Computed values

Crystal	Symmetry	Method	Cell volume (Z = 2) [Å³]
Ni2YAs2	I4/mmm, No. 139	r2SCAN	158.8